DFT results

Task: estimate the r2SCAN with HSE06 band edges result for a TaSi₂/Si(110) Schottky contact, with Er segregated at the interface (remark: this method failed its lab check; 4f levels left out).
Answer: n-type barrier height 0.28 eV and p-type barrier height 0.84 eV

Task: estimate the r2SCAN result for SmIr₂Ge₂ (P4/nmm).
Answer: absorption cross section per particle volume (C_abs/V) for a small sphere immersed in water, 400 to 700 nm 18 μm²/μm³ and absorption cross section per particle volume (C_abs/V) for a small sphere immersed in water, 700 to 1350 nm 5.6 μm²/μm³

Task: estimate the LAK result for Sn2GeSi (C2) (+2.4% uniaxial strain along [100], other dimensions held).
Answer: computed energy band gap 0.00 eV

Task: estimate the r2SCAN+rVV10 result for bismuth sulfide (R3̄m) (at a temperature of 300 K).
Answer: median free path ℓ of the phonons that carry heat 34 nm, median phonon group velocity (heat-carrying modes) 1.7 km/s and τ_median of heat-conducting phonons 16 ps

Task: estimate the DD-r2SCANH result for KHI₂ (I4/mcm).
Answer: computed energy band gap 5.96 eV

Task: estimate the r2SCAN result for ordered Ba₀.₂₅Ca₀.₇₅O (P4/mmm) (remark: doubtful).
Answer: electron effective mass 0.55 m₀

Task: estimate the r2SCAN+rVV10 result for Pm-3m BaSnO3(100) on F-43m CuI(100), fit 2.
Answer: work per unit area to separate the interface into two free surfaces 0.834 J/m^2, shortest film–substrate distance 1.87 Å and potential step due to the interface dipole -0.232 eV

Task: estimate the r2SCAN+rVV10 result for Ba₅(AsO₄)₃F (P6₃/m).
Answer: G 29 GPa and Young modulus 76 GPa

Task: estimate the r2SCAN result for Tl₂Ag₂F₇ (Cmmm).
Answer: R at λ = 450 nm 5 %, R at λ = 550 nm 9 %, R at λ = 633 nm 12 % and R at λ = 650 nm 12 %

Q: What does r2SCAN shifted to the HSE06 gap give for Li4RhOsO6 (C2)?
A: The computed blueshift of the absorption onset from the bandgap is 0.26 eV, the direct absorption edge (α = 10 μm⁻¹) is 2.93 eV, the α at 589 nm (direct transitions only) is 0.00 per μm and the limiting efficiency of a 0.5-micrometre-thick solar cell based on the direct absorption spectrum is 7.9 %.

Task: estimate the r2SCAN result for Co₂IrNi₃Ga₂ (P4̄m2) (-0.75% equibiaxial strain in (001)).
Answer: volume per atom 11.7 A^3/atom

Q: What does r2SCAN+DMFT at 600 K with a fixed double counting, paramagnetic give for CuAl2-type dichromium boride?
A: The DMFT bandgap E_g in the PM phase is 0.0 eV, the ratio of the DMFT effective mass to the band mass is 1.25 and the equal-time local moment from DMFT is 1.884 μB.
In the lab, it shows a band gap of 0 eV (tetragonal, metallic, no gap).

Q: What does MACE-MPA-0+D3(BJ) (machine-learned potential) give for Y₂PdZnO₆ (R3̄)?
A: The lowest ω_opt(Γ) (< 0 if imaginary) is 73.92 cm-1.

Task: estimate the HSE06+D3, of the electrons alone, at long wavelengths result for titanium disulfide (P6₃/mmc).
Answer: Δn 0.426 and n 3.064
As measured, TiS2 (P-3m1) has a refractive index of 3.79 (at 589 nm, only one index listed).

Task: estimate the r2SCAN+rVV10 result for RbK2BiI6 (R3).
Answer: ΔE_hull 46 meV atom⁻¹, cohesive energy E_c 2.59 eV per atom, density ρ 3.92 g cm⁻³ and formation energy with SOC -1.150 eV per atom

Q: What does r2SCAN give for HeCo₁₂Al₃₈ (Cm) (NSP calculation)?
A: The density ρ is 4.03 g cm⁻³, the cohesive energy E_c is 4.10 eV per atom and the Fermi-level density of states is 0.29 per eV per atom.